Simulation summary

We ran r2SCAN+rVV10 on Fe4Ir (I4/m) and found that its volume of the conventional unit cell (Z = 2) is 123.2 Å³.

We ran r2SCAN meta-GGA on A15 Ti3Ir and found that its unit cell volume is 125.3 Å³, its number of formula units Z is 2 and its volume per atom is 15.66 Å³.

When MgCdS2 (R-3m) is calculated with DFT-LDA, the unit cell volume (hexagonal axes, 12 atoms) is 219.9 Å³.

When spinel NiFeAlO4 (Imma) is calculated with GGA-PBE, the cell volume is 278.6 Å³, the number of atoms in the cell is 28 and the volume per atom is 9.950 Å³.

We ran PET-OMat-S (machine-learned potential) on SbGaN2 (P-4m2) and found that its cell volume (4 atoms) is 60.15 Å³.

We ran GGA-PBEsol on CsAu3Te2 (P-3m1) and found that its cell volume V (Z = 1) is 196.7 Å³.

When GdCoNi4 (Cmmm) is calculated with GGA-PBEsol, the cell volume is 157.8 Å³ and the number of formula units Z is 2.

When La2Rh3C2 (Cm) is calculated with r2SCAN meta-GGA, the volume of the unit cell is 251.7 Å³ and the number of atoms in the cell is 14.

When ZrRu2Ge (P4/mmm) is calculated with GAM, the cell volume V is 61.33 Å³ and the number of atoms in the cell is 4.

We ran BLYP on D022 VPt3 (I4/mmm) and found that its unit cell volume is 126.6 Å³, its number of formula units Z is 2 and its volume per atom is 15.82 Å³.

We ran r2SCANh on LaTiNbO6 (Pna21) and found that its unit-cell volume (Z = 4) is 450.0 Å³ and its volume per atom is 12.50 Å³.

We ran HSE06 hybrid DFT on B2 PdCu and found that its unit cell volume (2 atoms) is 27.03 Å³.

We ran GGA-PBEsol on CsAgRuBr6 (P312) and found that its unit cell volume (9 atoms) is 322.7 Å³ and its volume per atom is 35.86 Å³.

When TiPd5 (Cmmm) is calculated with WC, the unit cell volume is 175.1 Å³ and the number of formula units Z is 2.

We ran r2SCAN meta-GGA on BaAg2In2 (Pnma) and found that its unit-cell volume is 536.8 Å³ and its number of formula units Z is 4.

When Sc2Pd2Sn (R-3m) is calculated with r2SCAN meta-GGA, the cell volume (hexagonal axes) is 274.7 Å³, the number of atoms in the cell is 15 and the volume per atom is 18.31 Å³.

We ran GGA-PBEsol on TiMoRuPt (Pmmm) and found that its conventional cell volume (4 atoms) is 58.40 Å³ and its volume per atom is 14.60 Å³.

When Ta3C2 (R-3m) is calculated with r2SCAN meta-GGA, the unit-cell volume (hexagonal axes) is 190.8 Å³ and the number of formula units Z is 3.

We ran GGA-PBE on Ga5PSb4 (Imm2) and found that its conventional cell volume is 559.6 Å³, its number of formula units Z is 2 and its volume per atom is 27.98 Å³.

We ran r2SCAN meta-GGA on Rb3KI4 (Cmmm) and found that its cell volume V is 786.5 Å³ and its number of formula units Z is 2.

When PuHI (P4/nmm) is calculated with r2SCAN+rVV10, the unit cell volume (Z = 2) is 134.0 Å³.

We ran r2SCAN meta-GGA on NbW6 (C2/m) and found that its cell volume is 226.7 Å³ and its number of atoms in the cell is 14.

When HfTiMnRh (P4mm) is calculated with r2SCAN meta-GGA, the conventional cell volume is 60.13 Å³ and the number of formula units Z is 1.

We ran r2SCAN meta-GGA on NpHfN2Te (P2_1/m) and found that its cell volume V is 195.3 Å³ and its number of formula units Z is 2.